First-principles data

formula  space group  method  result
TlAg₂InSe₄  I-4, no. 82  r2SCAN+rVV10  Tl 6s orbital occupancy per atom 1.3; normalized first moment of the occupied Tl 6s projected density of states about E_F -6.68 eV; Tl 6p orbital occupancy per atom 1.5; Ag 4d orbital occupancy per atom 9.8; normalized first moment of the occupied Ag 4d projected density of states about E_F -3.39 eV; In 5s orbital occupancy per atom 1.0
K₃Ti₂Br₉  P2₁, no. 4  r2SCAN+U+rVV10  K 3p orbital occupancy per atom 6.0; normalized first moment of the occupied K 3p projected density of states about the VBM -13.21 eV; Ti 3d orbital occupancy per atom 2.5; normalized first moment of the occupied Ti 3d projected density of states about the VBM -2.21 eV; Br 4p orbital occupancy per atom 5.5; normalized first moment of the occupied Br 4p projected density of states about the VBM -2.52 eV
Ta₃RuAl₂C  Fd-3m, no. 227  r2SCAN  Ta 5d orbital occupancy per atom 3.9; normalized first moment of the occupied Ta 5d projected density of states about E_F -2.93 eV; Ru 4d orbital occupancy per atom 7.5; normalized first moment of the occupied Ru 4d projected density of states about E_F -2.73 eV; Al 3p orbital occupancy per atom 2.3; normalized first moment of the occupied Al 3p projected density of states about E_F -3.44 eV
NbVB  I4/mmm, no. 139  r2SCAN  Nb 4d orbital occupancy per atom 4.1; normalized first moment of the occupied Nb 4d projected density of states about E_F -2.37 eV; V 3d orbital occupancy per atom 4.0; normalized first moment of the occupied V 3d projected density of states about E_F -1.90 eV; B 2p orbital occupancy per atom 2.6; normalized first moment of the occupied B 2p projected density of states about E_F -2.81 eV
NH₄Sn(SO₄)F  P2₁/c, no. 14  r2SCAN+rVV10  Sn 5p orbital occupancy per atom 1.0; normalized first moment of the occupied Sn 5p projected density of states about the VBM -3.29 eV; S 3p orbital occupancy per atom 1.2; normalized first moment of the occupied S 3p projected density of states about the VBM -6.66 eV; O 2p orbital occupancy per atom 4.9; normalized first moment of the occupied O 2p projected density of states about the VBM -3.45 eV
MnPS3  P-31m  r2SCAN+rVV10  Mn 3d orbital occupancy per atom 5.3; normalized first moment of the occupied Mn 3d projected density of states about the VBM -2.61 eV; P 3p orbital occupancy per atom 2.9; S 3p orbital occupancy per atom 4.6; normalized first moment of the occupied S 3p projected density of states about the VBM -3.10 eV
AlP₂O₆F  C2/c, no. 15  r2SCAN  F 2p orbital occupancy per atom 5.7; normalized first moment of the occupied F 2p projected density of states about the VBM -1.44 eV
NaCa₂C₃H  P4/mbm, no. 127  r2SCAN  C 2p orbital occupancy per atom 3.6; normalized first moment of the occupied C 2p projected density of states about the VBM -4.11 eV; H 1s orbital occupancy per atom 1.6; normalized first moment of the occupied H 1s projected density of states about the VBM -3.97 eV
V4W2C3As3  C2/c  r2SCAN  V 3d orbital occupancy per atom 3.9; normalized first moment of the occupied V 3d projected density of states about E_F -2.98 eV; W 5d orbital occupancy per atom 4.9; normalized first moment of the occupied W 5d projected density of states about E_F -4.32 eV; C 2p orbital occupancy per atom 3.3; normalized first moment of the occupied C 2p projected density of states about E_F -5.25 eV
Bi₂Te  P-3m1, no. 164  r2SCAN+rVV10  Bi 6s orbital occupancy per atom 1.9; normalized first moment of the occupied Bi 6s projected density of states about E_F -11.06 eV; Bi 6p orbital occupancy per atom 2.9; normalized first moment of the occupied Bi 6p projected density of states about E_F -3.01 eV; Te 5s orbital occupancy per atom 1.9; normalized first moment of the occupied Te 5s projected density of states about E_F -11.60 eV
YRh₄GaSn₂  R-3m, no. 166  r2SCAN  Ga 4p orbital occupancy per atom 2.0; normalized first moment of the occupied Ga 4p projected density of states about E_F -4.35 eV; Sn 5s orbital occupancy per atom 1.2; normalized first moment of the occupied Sn 5s projected density of states about E_F -8.52 eV; Sn 5p orbital occupancy per atom 2.6; normalized first moment of the occupied Sn 5p projected density of states about E_F -3.82 eV
ordered Cs₀.₃₇₅Rb₀.₅Na₀.₁₂₅I  R-3m, no. 166  r2SCAN+rVV10  Cs 5p orbital occupancy per atom 6.0; normalized first moment of the occupied Cs 5p projected density of states about the VBM -6.80 eV; Rb 4p orbital occupancy per atom 6.0; normalized first moment of the occupied Rb 4p projected density of states about the VBM -9.43 eV; I 5p orbital occupancy per atom 5.7; normalized first moment of the occupied I 5p projected density of states about the VBM -0.44 eV
Sc₃Zr₃TiN₈  R-3m, no. 166  r2SCAN  Sc 3d orbital occupancy per atom 1.4; normalized first moment of the occupied Sc 3d projected density of states about E_F -3.56 eV; Zr 4d orbital occupancy per atom 2.1; normalized first moment of the occupied Zr 4d projected density of states about E_F -4.10 eV; Ti 3d orbital occupancy per atom 2.2; normalized first moment of the occupied Ti 3d projected density of states about E_F -3.79 eV
CrGeRuO6  P42nm  r2SCAN+U  Cr 3d orbital occupancy per atom 4.0; normalized first moment of the occupied Cr 3d projected density of states about the VBM -2.61 eV; Ge 4s orbital occupancy per atom 0.6; normalized first moment of the occupied Ge 4s projected density of states about the VBM -8.60 eV; Ge 4p orbital occupancy per atom 0.9; normalized first moment of the occupied Ge 4p projected density of states about the VBM -5.91 eV
Ce₂Zn₃Ge₆  Cmcm, no. 63  r2SCAN  Ge 4s orbital occupancy per atom 1.4; normalized first moment of the occupied Ge 4s projected density of states about E_F -8.78 eV; Ge 4p orbital occupancy per atom 3.0; normalized first moment of the occupied Ge 4p projected density of states about E_F -3.25 eV
LiUO₂(PO₄)·4H₂O  P4/n, no. 85  r2SCAN+rVV10  P 3p orbital occupancy per atom 1.0; normalized first moment of the occupied P 3p projected density of states about the VBM -4.90 eV; O 2p orbital occupancy per atom 4.9; normalized first moment of the occupied O 2p projected density of states about the VBM -2.75 eV
CaFeZr₂N₄  Cmcm, no. 63  r2SCAN  Fe 3d orbital occupancy per atom 6.2; normalized first moment of the occupied Fe 3d projected density of states about E_F -3.96 eV; Zr 4d orbital occupancy per atom 2.2; normalized first moment of the occupied Zr 4d projected density of states about E_F -4.15 eV; N 2p orbital occupancy per atom 4.3; normalized first moment of the occupied N 2p projected density of states about E_F -4.17 eV
La2ScRhPd2Sn3  Amm2  r2SCAN  Sn 5p orbital occupancy per atom 2.8; normalized first moment of the occupied Sn 5p projected density of states about E_F -2.57 eV
C₁₆H₁₄O₆  P-1, no. 2  r2SCAN+rVV10  C 2p orbital occupancy per atom 2.6; normalized first moment of the occupied C 2p projected density of states about the VBM -5.57 eV; H 1s orbital occupancy per atom 0.6; normalized first moment of the occupied H 1s projected density of states about the VBM -5.81 eV; O 2p orbital occupancy per atom 4.4; normalized first moment of the occupied O 2p projected density of states about the VBM -4.53 eV
Nb₄CoNi  I422, no. 97  r2SCAN  Nb 4d orbital occupancy per atom 4.3; normalized first moment of the occupied Nb 4d projected density of states about E_F -2.16 eV; Co 3d orbital occupancy per atom 7.8; normalized first moment of the occupied Co 3d projected density of states about E_F -2.18 eV; Ni 3d orbital occupancy per atom 8.7; normalized first moment of the occupied Ni 3d projected density of states about E_F -2.81 eV
TaNb₂Si₆  C222, no. 21  r2SCAN  Ta 5d orbital occupancy per atom 4.4; normalized first moment of the occupied Ta 5d projected density of states about E_F -3.03 eV; Nb 4d orbital occupancy per atom 4.6; normalized first moment of the occupied Nb 4d projected density of states about E_F -2.96 eV; Si 3p orbital occupancy per atom 2.7; normalized first moment of the occupied Si 3p projected density of states about E_F -4.35 eV
Cu₇Ag  Cmmm, no. 65  r2SCAN  Cu 3d orbital occupancy per atom 9.8; normalized first moment of the occupied Cu 3d projected density of states about E_F -2.91 eV; Ag 4d orbital occupancy per atom 9.8; normalized first moment of the occupied Ag 4d projected density of states about E_F -5.50 eV
La₈FePd₂  C2/m, no. 12  r2SCAN  Pd 4d orbital occupancy per atom 9.2; normalized first moment of the occupied Pd 4d projected density of states about E_F -3.52 eV
C₁₉H₁₄BrNO₅  P2₁, no. 4  r2SCAN+rVV10  C 2p orbital occupancy per atom 2.7; normalized first moment of the occupied C 2p projected density of states about the VBM -4.73 eV; H 1s orbital occupancy per atom 0.7; normalized first moment of the occupied H 1s projected density of states about the VBM -5.28 eV; O 2p orbital occupancy per atom 4.4; normalized first moment of the occupied O 2p projected density of states about the VBM -3.82 eV
ScTiTaO₆  P4₂nm, no. 102  r2SCAN  O 2p orbital occupancy per atom 4.9; normalized first moment of the occupied O 2p projected density of states about the VBM -2.67 eV
AmZr₇O₁₆  P1, no. 1  r2SCAN  O 2p orbital occupancy per atom 4.9; normalized first moment of the occupied O 2p projected density of states about the VBM -2.84 eV
Ba2CuGa2  C2/m  r2SCAN  Ba 5p orbital occupancy per atom 5.9; normalized first moment of the occupied Ba 5p projected density of states about E_F -13.92 eV; Cu 3d orbital occupancy per atom 9.8; normalized first moment of the occupied Cu 3d projected density of states about E_F -2.72 eV; Ga 4s orbital occupancy per atom 1.5; normalized first moment of the occupied Ga 4s projected density of states about E_F -5.92 eV
Ca₃Pd₉B₂Bi  P-3m1, no. 164  r2SCAN  Bi 6p orbital occupancy per atom 3.9; normalized first moment of the occupied Bi 6p projected density of states about E_F -2.99 eV
InW₂O₂F₆  Cm, no. 8  r2SCAN+U  In 5s orbital occupancy per atom 1.8; normalized first moment of the occupied In 5s projected density of states about E_F -2.42 eV; In 5p orbital occupancy per atom 0.4; normalized first moment of the occupied In 5p projected density of states about E_F -5.03 eV; W 5d orbital occupancy per atom 3.3; normalized first moment of the occupied W 5d projected density of states about E_F -5.30 eV
K₅As₃O₁₀  P2₁2₁2₁, no. 19  r2SCAN  K 3p orbital occupancy per atom 6.0; normalized first moment of the occupied K 3p projected density of states about the VBM -11.22 eV; As 4s orbital occupancy per atom 0.5; normalized first moment of the occupied As 4s projected density of states about the VBM -7.89 eV; As 4p orbital occupancy per atom 1.3; normalized first moment of the occupied As 4p projected density of states about the VBM -4.15 eV
Ba₂PtAs₂  C2/m, no. 12  r2SCAN+rVV10  Ba 5p orbital occupancy per atom 6.0; normalized first moment of the occupied Ba 5p projected density of states about E_F -13.32 eV; Pt 5d orbital occupancy per atom 9.2; normalized first moment of the occupied Pt 5d projected density of states about E_F -3.05 eV; As 4s orbital occupancy per atom 1.8; normalized first moment of the occupied As 4s projected density of states about E_F -10.37 eV
VIr₃In₂  P4/mmm, no. 123  r2SCAN  In 5p orbital occupancy per atom 2.2; normalized first moment of the occupied In 5p projected density of states about E_F -4.64 eV